Compound	Symmetry	lab value	Functional	Result
Cu3Ni4O12Zn	Im-3	-	r2SCAN+U	E_hull 156 meV atom⁻¹; DOS at EF 0.18 per eV per atom; bare Sommerfeld coefficient 8.6 mJ/(mol K²); crystallographic density Dx 6.30 g/cc
HfLaPt	P4/nmm	-	r2SCAN	E_hull 0.0 meV atom⁻¹; cohesive energy 6.25 eV atom⁻¹; DOS at EF 0.75 per eV per atom; bare Sommerfeld coefficient 5.31 mJ/(mol K²); crystallographic density Dx 11.16 g/cc; formation energy with SOC -0.934 eV atom⁻¹
Ba3Mg4Si4	Immm	-	r2SCAN	E_hull 61 meV atom⁻¹; cohesive energy 3.26 eV atom⁻¹; DOS at EF 0.07 per eV per atom; bare Sommerfeld coefficient 1.8 mJ/(mol K²); crystallographic density Dx 3.61 g/cc
AgAlLa	Pnma	-	r2SCAN	E_hull 38 meV atom⁻¹; cohesive energy 3.86 eV atom⁻¹; DOS at EF 0.78 per eV per atom; bare Sommerfeld coefficient 5.49 mJ/(mol K²); crystallographic density Dx 6.36 g/cc
AsInPt6	P4/mmm	-	r2SCAN	E_hull 153 meV atom⁻¹; cohesive energy 5.12 eV atom⁻¹; DOS at EF 0.61 per eV per atom; bare Sommerfeld coefficient 11.60 mJ/(mol K²); crystallographic density Dx 17.77 g/cc; formation energy with SOC -0.170 eV atom⁻¹
Ge2W9O27	Cm	-	r2SCAN+U	E_hull 55 meV atom⁻¹; DOS at EF 0.12 per eV per atom; bare Sommerfeld coefficient 10.6 mJ/(mol K²); crystallographic density Dx 6.75 g/cc
H2LaPtSn	P6_3/mmc	-	r2SCAN	E_hull 0.0 meV atom⁻¹; cohesive energy 4.34 eV atom⁻¹; DOS at EF 0.24 per eV per atom; bare Sommerfeld coefficient 2.80 mJ/(mol K²); crystallographic density Dx 9.40 g/cc; formation energy with SOC -0.830 eV atom⁻¹
Au4Cu2La3	C2/m	-	r2SCAN	E_hull 0.0 meV atom⁻¹; cohesive energy 4.40 eV atom⁻¹; DOS at EF 0.66 per eV per atom; bare Sommerfeld coefficient 13.95 mJ/(mol K²); crystallographic density Dx 10.59 g/cc; formation energy with SOC -0.726 eV atom⁻¹
CeMn2Ge2	I4/mmm	-	r2SCAN	E_hull 0.0 meV atom⁻¹; cohesive energy 4.24 eV atom⁻¹; DOS at EF 0.43 per eV per atom; bare Sommerfeld coefficient 5.10 mJ/(mol K²); crystallographic density Dx 6.90 g/cc
Br9Cu2NiTl3	P-3m1	-	r2SCAN+U+rVV10	E_hull 62 meV atom⁻¹; DOS at EF 0.28 per eV per atom; bare Sommerfeld coefficient 9.8 mJ/(mol K²); crystallographic density Dx 6.44 g/cc; formation energy with SOC -0.598 eV atom⁻¹
SrRuPH	P4/nmm	-	r2SCAN	E_hull 3 meV atom⁻¹; cohesive energy 4.39 eV atom⁻¹; DOS at EF 0.22 per eV per atom; bare Sommerfeld coefficient 2.12 mJ/(mol K²); crystallographic density Dx 5.32 g/cc
GaIn3Pt4Sr2	P-4m2	-	r2SCAN	E_hull 60 meV atom⁻¹; cohesive energy 4.43 eV atom⁻¹; DOS at EF 0.44 per eV per atom; bare Sommerfeld coefficient 10.4 mJ/(mol K²); crystallographic density Dx 10.02 g/cc; formation energy with SOC -0.762 eV atom⁻¹
AgAl3	P-1	-	r2SCAN	E_hull 51 meV atom⁻¹; cohesive energy 3.38 eV atom⁻¹; DOS at EF 0.32 per eV per atom; bare Sommerfeld coefficient 3.04 mJ/(mol K²); crystallographic density Dx 4.79 g/cc
Ir5La7	C2/m	-	r2SCAN	E_hull 9 meV atom⁻¹; cohesive energy 6.01 eV atom⁻¹; DOS at EF 0.60 per eV per atom; bare Sommerfeld coefficient 16.9 mJ/(mol K²); crystallographic density Dx 9.57 g/cc; formation energy with SOC -0.701 eV atom⁻¹
Pb3S4Tl	Pmmm	-	r2SCAN+rVV10	E_hull 21 meV atom⁻¹; cohesive energy 3.56 eV atom⁻¹; DOS at EF 0.22 per eV per atom; bare Sommerfeld coefficient 4.24 mJ/(mol K²); crystallographic density Dx 7.70 g/cc; formation energy with SOC -0.462 eV atom⁻¹
ZnGaSnSb3	Imm2	-	r2SCAN+rVV10	E_hull 32 meV atom⁻¹; cohesive energy 2.85 eV atom⁻¹; DOS at EF 0.003 per eV per atom; bare Sommerfeld coefficient 0.042 mJ/(mol K²); crystallographic density Dx 5.66 g/cc; formation energy with SOC -0.092 eV atom⁻¹
Sr2AlSn2	Ibam	-	r2SCAN	E_hull 84 meV atom⁻¹; cohesive energy 3.29 eV atom⁻¹; DOS at EF 0.61 per eV per atom; bare Sommerfeld coefficient 7.25 mJ/(mol K²); crystallographic density Dx 4.38 g/cc; formation energy with SOC -0.557 eV atom⁻¹
FeO6SnSr2	P4/mmm	-	r2SCAN+U	E_hull 60 meV atom⁻¹; DOS at EF 0.14 per eV per atom; bare Sommerfeld coefficient 3.4 mJ/(mol K²); crystallographic density Dx 5.94 g/cc; formation energy with SOC -2.341 eV atom⁻¹
CrPt9Ta2	P4/mmm	-	r2SCAN	E_hull 19 meV atom⁻¹; cohesive energy 6.50 eV atom⁻¹; DOS at EF 0.25 per eV per atom; bare Sommerfeld coefficient 7.2 mJ/(mol K²); crystallographic density Dx 19.41 g/cc; formation energy with SOC -0.600 eV atom⁻¹
Sc3MnAl3Ge2	P-62m	-	r2SCAN	E_hull 0.0 meV atom⁻¹; cohesive energy 4.43 eV atom⁻¹; DOS at EF 0.48 per eV per atom; bare Sommerfeld coefficient 10.17 mJ/(mol K²); crystallographic density Dx 4.41 g/cc
Sn3Sr2	P4/mbm	-	r2SCAN	E_hull 54 meV atom⁻¹; cohesive energy 3.30 eV atom⁻¹; DOS at EF 0.47 per eV per atom; bare Sommerfeld coefficient 5.55 mJ/(mol K²); crystallographic density Dx 5.43 g/cc; formation energy with SOC -0.629 eV atom⁻¹
LaYSc2	Cmmm	-	r2SCAN	E_hull 90 meV atom⁻¹; cohesive energy 3.94 eV atom⁻¹; DOS at EF 1.28 per eV per atom; bare Sommerfeld coefficient 12.12 mJ/(mol K²); crystallographic density Dx 4.48 g/cc
Pd2Sb	Cmc2_1	density 10.694 g/cm³ (naldrettite, calculated from X-ray cell)	r2SCAN	E_hull 0.0 meV atom⁻¹; cohesive energy 4.03 eV atom⁻¹; DOS at EF 0.24 per eV per atom; bare Sommerfeld coefficient 1.68 mJ/(mol K²); crystallographic density Dx 10.53 g/cc; formation energy with SOC -0.437 eV atom⁻¹
Y2Co3Ge	P63/mmc	-	r2SCAN	E_hull 129 meV atom⁻¹; cohesive energy 4.71 eV atom⁻¹; DOS at EF 0.47 per eV per atom; bare Sommerfeld coefficient 6.72 mJ/(mol K²); crystallographic density Dx 7.19 g/cc
Fe4HfPt	F-43m	-	r2SCAN	E_hull 107 meV atom⁻¹; cohesive energy 5.42 eV atom⁻¹; DOS at EF 0.93 per eV per atom; bare Sommerfeld coefficient 13.08 mJ/(mol K²); crystallographic density Dx 12.13 g/cc; formation energy with SOC -0.300 eV atom⁻¹
Ag2Ca6Mg	Immm	-	r2SCAN	E_hull 10 meV atom⁻¹; cohesive energy 2.39 eV atom⁻¹; DOS at EF 0.89 per eV per atom; bare Sommerfeld coefficient 18.81 mJ/(mol K²); crystallographic density Dx 2.69 g/cc
Ca2CuGe4Pt3	P-4m2	-	r2SCAN	E_hull 12 meV atom⁻¹; cohesive energy 4.79 eV atom⁻¹; DOS at EF 0.40 per eV per atom; bare Sommerfeld coefficient 9.3 mJ/(mol K²); crystallographic density Dx 9.15 g/cc; formation energy with SOC -0.716 eV atom⁻¹
Zr3Fe7B2	R-3m	-	r2SCAN	E_hull 110 meV atom⁻¹; cohesive energy 5.44 eV atom⁻¹; DOS at EF 0.72 per eV per atom; bare Sommerfeld coefficient 20.5 mJ/(mol K²); crystallographic density Dx 7.35 g/cc
Ag2Ga2Sn	C2/m	-	r2SCAN	E_hull 129 meV atom⁻¹; cohesive energy 2.81 eV atom⁻¹; DOS at EF 0.30 per eV per atom; bare Sommerfeld coefficient 3.50 mJ/(mol K²); crystallographic density Dx 8.07 g/cc; formation energy with SOC 0.123 eV atom⁻¹
LaMgMnSi2	I-4m2	-	r2SCAN	E_hull 21 meV atom⁻¹; cohesive energy 4.20 eV atom⁻¹; DOS at EF 0.28 per eV per atom; bare Sommerfeld coefficient 3.35 mJ/(mol K²); crystallographic density Dx 4.56 g/cc
As4MgRh6	P-6m2	-	r2SCAN	E_hull 24 meV atom⁻¹; cohesive energy 4.74 eV atom⁻¹; DOS at EF 0.44 per eV per atom; bare Sommerfeld coefficient 11.6 mJ/(mol K²); crystallographic density Dx 9.37 g/cc
CoLaSb2	I4/mmm	-	r2SCAN	E_hull 95 meV atom⁻¹; DOS at EF 0.37 per eV per atom; bare Sommerfeld coefficient 3.44 mJ/(mol K²); crystallographic density Dx 7.40 g/cc; formation energy with SOC -0.720 eV atom⁻¹